Zr3Au/Ga2AsP(001) interface
functional: r2SCAN with HSE06 band edges
remark: this method failed its lab check
φBn: 0.65 eV
φBp: 1.16 eV

thallium lutetium telluride TlLuTe2 [R-3m], antisite Te on the Tl sublattice, in the growth environment that most promotes this defect
functional: r2SCAN+rVV10 with HSE06 band edges
defect formation energy at mid-gap: 0.30 eV

BaCaCl4F16 [I-4]
functional: r2SCAN+rVV10
ρ: 3.35 g/cm3
cohesive energy per atom: 2.77 eV atom⁻¹

sarcopside-type nickel phosphate, (100)-oriented surface, outermost layer O, subsurface NiPO2
functional: r2SCAN+U
surface formation energy: 0.60 J/m^2

Nb2CSb MAX phase [P63/mmc]
functional: r²SCAN
minimum optical phonon frequency ω_min at the Γ point (imaginary modes negative): 87.49 cm-1

Ni3Ti-type TiPd3
functional: r²SCAN
phonon energy at which the cumulative resistivity at 77 K reaches 50% of its total: 18 meV

intermetallic BaAu2SnBi [I-4m2]
functional: r2SCAN+rVV10
CIELAB lightness L*: 77
CIE 1976 a* coordinate: 7
colour coordinate b*: 11
C* (CIELAB color): 13

aluminum molybdenum oxide AlMoO3 [C2/c], (11-1)-oriented surface
functional: r2SCAN+U
surface formation energy: 1.55 J/m^2

hafnium rhodium phosphide HfRhP [F-43m]
functional: LDA
calculated bandgap energy: 1.13 eV

Ge1 Mg1 S3 [P21/c]
functional: r2SCAN+rVV10
ΔE_hull: 83 meV per atom
cohesive energy per atom: 3.88 eV atom⁻¹
ρ: 2.64 g/cm3

intermetallic Zn3Ga4Al [R-3m]
functional: r²SCAN
principal EFG component Vzz at the Al site: 1.68 ×10²¹ V/m²
EFG asymmetry (Al): 0.00
absolute value of the nuclear quadrupole coupling constant of aluminum: 5.96 MHz
highest zero-field quadrupole resonance frequency of the Al nuclei: 1.79 MHz

Tl2RhF8 [C2/m]
functional: r²SCAN
maximum ρλ over the transport axes: 59.0 ×10⁻¹⁶ Ω m²

KAgF3 [Pnma]
functional: r2SCAN shifted to the HSE06 gap
long-wavelength refractive index: 2.13
optical dielectric constant: 4.54
real part of the complex refractive index at 589 nm: 2.68
birefringence Δn at long wavelengths: 0.455
birefringence at a wavelength of 589 nm: 0.878
threshold energy for direct absorption of 1 per micrometer: 2.29 eV

hexagonal Al4SiC4
functional: r²SCAN
Al c-axis RMS displacement at 298 K: 0.063 Å
root-mean-square displacement of aluminum perpendicular to the c axis at 298 K: 0.062 Å
Si c-axis RMS displacement at 298 K: 0.053 Å
root-mean-square displacement of silicon perpendicular to the c axis at 298 K: 0.055 Å
C c-axis RMS displacement at 298 K: 0.060 Å
root-mean-square displacement of carbon perpendicular to the c axis at 298 K: 0.060 Å

intermetallic ZrNiZn4 [Pmma]
functional: r²SCAN
atomic volume: 14.8 Å³/atom

Sr2TiPbO6 [R-3]
functional: SevenNet-0 (machine-learned potential)
remark: without LO-TO splitting
highest-frequency Γ mode without LO–TO splitting: 689 cm-1